Computed values

Task: estimate the r²SCAN result for BaIBr [P4/nmm].
Answer: volume of the conventional unit cell 234.1 Å³, number of atoms in the cell 6 and volume per atom 39.02 Å³

Task: estimate the r2SCAN+rVV10 result for In2TeS5 [P1].
Answer: unit cell volume 220.9 Å³ and number of atoms in the cell 8

Q: What does r2SCAN+D4 give for Ga3AsSe2 [P3m1]?
A: The unit-cell volume (6 atoms) is 144.1 Å³.

Task: estimate the r²SCAN result for Cd4ZnS5 [R3m].
Answer: unit cell volume (hexagonal axes) 725.5 Å³ and number of formula units Z 3

Task: estimate the r²SCAN result for Hf3ScTa4Ga4 [I4mm].
Answer: volume of the unit cell (Z = 2) 449.5 Å³

Task: estimate the r2SCAN+rVV10 result for Cs2Ag3BH4 [R3m].
Answer: cell volume (hexagonal axes) 650.1 Å³ and number of formula units Z 3

Q: What does r2SCAN+rVV10 give for In2BiSe [P2_1/c]?
A: The volume of the conventional unit cell (Z = 4) is 516.2 Å³ and the volume per atom is 32.26 Å³.

Task: estimate the r²SCAN result for Sc2C [P-3m1].
Answer: cell volume V (3 atoms) 54.37 Å³

Task: estimate the PET-OMat-S (machine-learned potential) result for FeNi5P [P4/mmm].
Answer: volume of the conventional unit cell 80.00 Å³ and number of formula units Z 1

Task: estimate the r²SCAN result for CaHg2O3 [C2].
Answer: volume of the unit cell (48 atoms) 808.8 Å³ and volume per atom 16.85 Å³

Task: estimate the r²SCAN result for Pd5Au2Zn2 [C2/m].
Answer: cell volume 272.6 Å³ and number of formula units Z 2

Q: What does r²SCAN give for NbPd3Ge2 [P6_3/mmc]?
A: The cell volume V (Z = 2) is 186.0 Å³.

Q: What does TM give for SrPt3Ga2 [P6/mmm]?
A: The cell volume V is 108.5 Å³ and the number of formula units Z is 1.

Q: What does r2SCAN+rVV10 give for PbSnTe2 [Fd-3m]?
A: The conventional cell volume is 2109 Å³ and the number of atoms in the cell is 64.

Q: What does GGA-PBE give for ZrSiC2 [P6_3mc]?
A: The cell volume V is 108.0 Å³ and the number of formula units Z is 2.

Q: What does r2SCAN+rVV10 give for ZrNbMoS5 [P1]?
A: The volume of the unit cell is 299.2 Å³ and the number of formula units Z is 2.

Task: estimate the DFT-LDA result for NbFeNi2 [P4/mmm].
Answer: unit cell volume 45.79 Å³ and number of atoms in the cell 4

Task: estimate the r²SCAN result for Bi2Ge2O7 [P2_1/c].
Answer: conventional cell volume (44 atoms) 645.9 Å³

Q: What does mBEEF give for La2STeH2 [P-3m1]?
A: The unit-cell volume is 122.8 Å³ and the number of atoms in the cell is 6.

Q: What does r2SCAN+U give for CuFeSc2O6 [Cm]?
A: The unit cell volume (20 atoms) is 222.2 Å³.

Task: estimate the r²SCAN result for AgBC4N4 [P-43m].
Answer: unit cell volume (Z = 1) 188.7 Å³

Task: estimate the MACE-MPA-0+D3(BJ) (machine-learned potential) result for 1T-HfS2 [P-3m1].
Answer: conventional cell volume 64.77 Å³ and number of formula units Z 1

Task: estimate the GGA-PBE result for NdCuPdO4 [C2/c].
Answer: unit cell volume 347.2 Å³ and number of formula units Z 4

Q: What does r2SCAN+D3(BJ)-ATM give for GaNbO4 [Pnc2]?
A: The volume of the unit cell (12 atoms) is 127.0 Å³.

Q: What does r²SCAN give for MnCuAl2 [P4/mmm]?
A: The volume of the conventional unit cell is 53.32 Å³ and the number of atoms in the cell is 4.

Q: What does r²SCAN give for Rb4AuI2Cl [P2/m]?
A: The unit cell volume (8 atoms) is 357.0 Å³.

Q: What does PET-OMat-S (machine-learned potential) give for SrCaCu2O4 [I4/mmm]?
A: The unit cell volume is 205.4 Å³ and the number of atoms in the cell is 16.

Task: estimate the HSE result for ScAlGe [P2_1/m].
Answer: unit cell volume (6 atoms) 107.5 Å³

Q: What does GGA-PBEsol give for wurtzite CuCl [P6_3mc]?
A: The volume of the unit cell is 73.76 Å³, the number of formula units Z is 2 and the volume per atom is 18.44 Å³.

Task: estimate the PET-MAD-S 1.6 (machine-learned potential) result for In2Al5As4Sb3 [R3m].
Answer: unit cell volume (hexagonal axes) 1138 Å³ and number of formula units Z 3

Q: What does LAK give for rock-salt MnTe (remark: not the ground state)?
A: The unit-cell volume (Z = 4) is 214.2 Å³.

Q: What does r²SCAN give for potarite (PdHg) [P4/mmm]?
A: The unit cell volume (2 atoms) is 35.31 Å³ and the volume per atom is 17.66 Å³.